Calculated properties

Formula	Symmetry	System	Method	Result
triclinic C8H10ClNO3	P-1	-	r2SCAN+rVV10	m_e* 6.60 m0
monoclinic La4SnSi3	Cm	-	r²SCAN	mean Bader basin volume V_Bader of La 25.7 Å^3; mean Bader basin volume V_Bader of Sn 32.8 Å^3; mean Bader basin volume V_Bader of Si 27.9 Å^3
4H-ZnS	P63mc	P replacing S, position 2a, x/a = 0, y/b = 0, z/c = 0.19	r2SCAN with HSE06 band edges	number of unpaired electrons (q = +2) 1; number of unpaired electrons (q = +1) 0.00; number of unpaired electrons (q = 0) 1; number of unpaired electrons (q = -1) 0.00
Ba3(BO3)As	P63/mmc	-	r²SCAN	valence-band separation E_v1 − E_v2 0.25 eV
monoclinic Dy5C2Br9	P21/c	-	r2SCAN+rVV10	electron DOS mass m_de 6.9 m0; 300 K effective density of conduction-band states N_C 4.5e+20 cm⁻³; energy separation to the next conduction band 0.00 eV; hole effective mass m_h* 12 m0; hole density-of-states effective mass 7.0 m0; valence band effective density of states N_v at 300 K 4.7e+20 cm⁻³
tetragonal YPd2GeSi	I4mm	-	r²SCAN	G-modulus 50.2 GPa; E-modulus 134 GPa; ν 0.33; density 7.62 g/cc; bulk modulus 131 GPa; universal elastic anisotropy (A_U) 0.31
orthorhombic Hf5Rh2In4	Pbam	-	r²SCAN	mean imaginary part of the interband dielectric function from 800 to 2500 nm 40
CaNiPdAs2	I-4m2	-	r²SCAN	Im ε_inter at ħω = 3 eV 8.9; Im ε_inter at ħω = 5 eV 6.1